Zr5Si3N (P63/mcm) was studied in isotropic Eliashberg theory in r2SCAN, where its superconducting critical temperature Tc (isotropic Migdal–Eliashberg, r2SCAN, with any spin–orbit coupling correction) equals 0.5 K.

NNb12Zr (I4/mmm, No. 139) (spin-orbit: if heavy) was studied in isotropic Eliashberg theory in r2SCAN, where its superconducting critical temperature Tc (isotropic Migdal–Eliashberg, r2SCAN, with any spin–orbit coupling correction) equals 13.5 K.